Computed values

WPd4Au (Pmmm); r²SCAN; g(E_F) 0.53 per eV per atom